First-principles data

1. Ti4PAsSb2 (P2/m): r2SCAN unit cell volume 151.0 Å³, number of formula units Z 1
2. Pd-Pt-Ni compound PdPt<sub>2</sub>Ni<sub>8</sub> (C2/m, monoclinic): SevenNet-0 (machine-learned potential) unit cell volume (Z = 2) 267.7 Å³
3. KAmW<sub>2</sub>O<sub>8</sub> (potassium americium tungsten oxide) (C2/m, monoclinic): r2SCAN unit cell volume (48 atoms) 665.3 Å³
4. In3 Li3 Se4 Si1 Te4 (P2, monoclinic): r2SCAN+rVV10 unit cell volume (15 atoms) 438.8 Å³
5. beta-silver(I) molybdate: BLYP unit cell volume (56 atoms) 880.9 Å³
6. PaVCl<sub>6</sub> (protactinium vanadium chloride) (C2/m, monoclinic): r2SCAN+U+rVV10 unit cell volume 421.4 Å³, number of atoms in the cell 16, volume per atom 26.34 Å³
7. Al1 B1 N1 P1 (Pmc2<sub>1</sub>, orthorhombic): PBE unit cell volume (8 atoms) 93.93 Å³
8. CaIrP (calcium iridium phosphide) (Pmc2<sub>1</sub>, orthorhombic): r2SCAN unit cell volume 232.6 Å³, number of formula units Z 4
9. LiAgPuO<sub>4</sub> (lithium silver plutonium oxide) (Imma, orthorhombic): r2SCAN+U unit cell volume (28 atoms) 381.6 Å³, volume per atom 13.63 Å³
10. LaBiO4 (C2/c): PBEsol unit cell volume (Z = 4) 351.7 Å³, volume per atom 14.65 Å³
11. KSn<sub>2</sub>N<sub>2</sub> (potassium tin nitride) (R-3m, rhombohedral): r2SCAN+rVV10 unit cell volume (hexagonal axes, Z = 3) 256.9 Å³
12. zinc telluride (R3m, rhombohedral): PBE+D3(BJ) unit cell volume (hexagonal axes) 169.1 Å³, number of atoms in the cell 6